Computed values

YCI in C2/m, No. 12, spin-orbit: if heavy by Eliashberg theory (on r²SCAN's linear response, with PBEsol's spin-orbit correction) => coherence length without defects in r2SCAN, with any correction for spin-orbit coupling 27 nm, spread of the superconducting gap over the Fermi surface in r2SCAN, with any correction for spin-orbit coupling 23 %, product of λ and the phonons' mean square energy in r2SCAN, with any correction for spin-orbit coupling 1423 meV²
Hf6PtZn5 in Immm by r²SCAN => unscreened plasma energy of free electrons 2.61 eV, least unscreened plasma energy over polarisations 2.27 eV, lowest plasmon 15.94 eV, sunlight absorbed by an opaque piece 43 %, daylight through a 10 nm film 22 %, width of hyperbolic range 0.00 eV
Sr3Al2NpO9 in P-3m1 by r²SCAN => energy above hull 39 meV/atom, cohesive energy 6.10 eV/atom, density 6.35 g/cm³, formation energy with spin-orbit coupling -3.284 eV/atom
TaNb$_{2}$W$_{3}$ in P4/mmm, No. 123, (110)-oriented surface, 4.5 Å thick layer by GGA-PBEsol => work function 4.60 eV
Cd$_{2}$AgAlTe$_{4}$ in I$\bar{4}$2m, No. 121, in the unit cell of Mg$_{2}$AgAlTe$_{4}$ by r²SCANh => calculated band gap 1.95 eV
Ba$_{3}$Mg$_{2}$Zn$_{4}$ in C2/m, No. 12 by r²SCAN => volume 30.9 Å³/atom
Zn$_{3}$BeSe$_{4}$ in I$\bar{4}$2m, No. 121, (001)-oriented surface, terminated by half a plane of Zn, with 2 Se beneath, from the bulk band edges by HSE => surface ionization energy 5.89 eV
YbCuW$_{2}$O$_{8}$ in P2/c, No. 13, temperature: 600 K by r²SCAN => lattice thermal conductivity 1.2 W/(m K), isotopically pure lattice thermal conductivity 1.2 W/(m K), lattice thermal conductivity in 100 nm grains 1.1 W/(m K), lattice thermal diffusivity 0.37 mm²/s, isochoric heat capacity 3.15 MJ/(m³ K), heat capacity weighted anharmonic linewidth percent of frequency 7.9